Calculated properties

Fe5Zn4 [I4/mmm] was studied in r2SCAN, where its magnetic moment equals 12.99 μB per formula unit.

Ba2Sr6Ti5Re3O24 [P4/mmm] was studied in r2SCAN+U, where its total spin moment equals 0.00 μB per formula unit.

Lu8MnGe3O20 [P1] was studied in r2SCAN (remark: the magnetic order is undecided), where its net moment equals 3.00 μB/formula unit.

LaTi2FeO6 [R3] was studied in rSCAN (remark: another spin order may be lower), where its total spin moment equals 3.00 μB/formula unit.

La$_{8}$Ir$_{24}$Al$_{15}$Ge [Cmm2] was studied in r2SCAN, where its total magnetic moment per formula unit equals 0.00 μB.

AcAgOSe [P4/nmm] was studied in HSE06, where its net moment equals 0.00 μB/formula unit.

Within r2SCAN, BaMg$_{2}$Sb$_{2}$ [P$\bar{3}$m1] is found to have a total magnetic moment of 0.00 μB per formula unit.

Within r2SCAN+U+rVV10, Cs$_{3}$TlMn$_{2}$Br$_{9}$ [P$\bar{3}$m1] is found to have a magnetic moment per formula unit of 0.00 μB.

Within HISS, Mn$_{3}$Sn [P6$_{3}$/mmc] (remark: other calculations of this phase find no net moment) is found to have a total spin moment per formula unit of 11.19 μB.

Within r2SCAN, TiNbMo [I4mm] is found to have a magnetic moment of 0.00 μB/formula unit.

MgInF$_{3}$ [Pm$\bar{3}$m] was studied in r2SCAN, where its net moment m per formula unit equals 0.00 μ_B.

Within PBEsol, CrZnSSe [Cm] (remark: not the ground state) is found to have a total magnetic moment of 0.00 μB per formula unit.